{"compound": "C20H15OPS2", "space_group": "P-1", "method": "HSE", "calculated electronic band gap [eV]": 2.93}
{"compound": "Ba₂ZnO₃", "space_group": "C2/c", "system": "calculated at 300 K", "method": "r²SCAN", "median mean free path (MFP) of heat-conducting phonons [nm]": 30, "median velocity of the phonons responsible for heat conduction [km s⁻¹]": 2.4, "median phonon lifetime (heat-carrying modes) [ps]": 9.4}